compound, space group, functional, remark, result
ZnBa, "R-3m, rhombohedral", PBEsol, -, "unit cell volume (hexagonal axes, 12 atoms) 447.8 Å³"
PbO, "Fm-3m, cubic", r²SCAN, -, unit cell volume (Z = 4) 141.9 Å³
CaZn2Sb2, P-3m1, r²SCAN, -, unit cell volume (5 atoms) 127.5 Å³; volume per atom 25.49 Å³
KSeO4, "P-1, triclinic", MACE-MPA-0 (machine-learned potential), -, unit cell volume 220.5 Å³; number of atoms in the cell 12
CdCa3S4, "Pm-3m, cubic", r²SCAN+rVV10, -, unit cell volume 177.1 Å³; number of formula units Z 1; volume per atom 22.14 Å³
AlInPAs, "P3m1, trigonal", r²SCAN, -, unit cell volume 96.82 Å³; number of formula units Z 1
CdTi4C2As, "P-6m2, hexagonal", r²SCAN, -, unit cell volume 113.4 Å³; number of formula units Z 1
Tl6HgBr8, R-3, r²SCAN+rVV10, -, unit cell volume (hexagonal axes) 1526 Å³; number of atoms in the cell 45
ZrCu, "Pm-3m, cubic", EAM (force field), -, unit cell volume (2 atoms) 32.47 Å³
VWS2Se2, "P3m1, trigonal", PBE+D3(BJ), -, unit cell volume 218.1 Å³; number of atoms in the cell 12
Cu2Se3, "Pnma, orthorhombic", r²SCAN+rVV10, -, unit cell volume 395.2 Å³; number of atoms in the cell 20
OsZr, "Pm-3m, cubic", PBEsol, -, unit cell volume (2 atoms) 34.23 Å³; volume per atom 17.11 Å³
Hf5CN4, "R-3m, rhombohedral", PBEsol, -, "unit cell volume (hexagonal axes, 30 atoms) 346.9 Å³"
CuBaBS3, "C2/m, monoclinic", r²SCAN, -, unit cell volume 530.4 Å³; number of atoms in the cell 24; volume per atom 22.10 Å³
WIrO4, Pmmm, MACE-MPA-0 (machine-learned potential), doubtful: it relaxed to a cell whose proportions differ from the given one's by over 8%, unit cell volume (12 atoms) 140.5 Å³; volume per atom 11.71 Å³
AlCoTl2F7, "Imma, orthorhombic", PBE+U, -, unit cell volume 673.6 Å³; number of formula units Z 4